formula & space group & case & theory & remark & result \\
\hline
C$_4$H$_6$CdO$_2$S$_4$ & C2/c & - & r²SCAN+rVV10 & - & theoretical least direct gap 2.58 eV \\
Co$_2$O(PO$_4$) & C2/c & evaluated at temperature T = 300 K & r²SCAN+U & - & frequency below which heat is carried in 100 nm grains (50%) 111 cm-1; frequency below which heat is carried in 100 nm grains (90%) 261 cm-1 \\
LaBiRu$_2$O$_7$ & Imma & - & DFT (r2SCAN) & - & theoretical band gap 0.00 eV \\
BaV(BF$_4$)F$_6$ & Pnma & - & hybrid DFT (HSE06) & - & theoretical least direct gap 4.81 eV; theoretical band gap with spin-orbit coupling 4.80 eV \\
KLiSe & P4/nmm & - & PET-OMAD-S (machine-learned potential) & - & elastic constant C44 13.68 GPa; Poisson's ratio (Hill average) 0.242; longitudinal speed of sound in a polycrystal 3.938 km/s; transverse speed of sound in a polycrystal 2.298 km/s; elastic Debye temperature 263.9 K \\
Zr$_8$Al$_4$CN$_3$ & P$\bar{3}$m1 & $\mathrm{F_{N}}$ (site 2 of 2), 1/9 substitution & SG4 & doubtful: it includes the strain energy of another functional's geometry & substitution energy 1.38 eV \\
Na$_4$OI$_2$(001) grown on Si(110), fit 2 & - & - & r²SCAN+rVV10 & - & work of separation 0.178 J/m²; shortest distance across 3.23 Å; interface dipole -0.648 eV \\
LiNbO3 & P21/c & - & DFT (r2SCAN) & - & mean Bader charge (Li) 0.91 e; mean Bader charge (Nb) 2.85 e; mean Bader charge (O) -1.25 e \\
K2TlAlO4 & I-4 & - & DFT (r2SCAN) & - & distance to the next valence band 0.11 eV \\
Y2Sc2Si2O & I4/mmm & - & DFT (r2SCAN) & - & shear modulus 66.5 GPa; Young's modulus 163 GPa; Poisson ratio 0.23; density 4.12 g/cm³; hydrostatic bulk modulus 98.6 GPa; universal anisotropy index 0.19 \\
TeBr$_3$ & Cm & external pressure of 1 GPa & PET-OMat-S+D3(BJ) (machine-learned potential) & - & lowest optical phonon at the zone centre (negative if imaginary) 33.17 cm⁻¹ \\
(NH$_4$)$_2$TiP$_4$O$_{13}$ & P$\bar{1}$ & - & r²SCAN+rVV10 shifted to the HSE06 gap & - & onset of direct absorption at 1 per μm 4.78 eV; theoretical onset above band gap 0.01 eV; onset of direct absorption at 10 per μm 4.95 eV; direct absorption at 589 nm 0.00 per μm; efficiency of an ideal solar cell 0.5 μm thick by direct absorption 0.0 % \\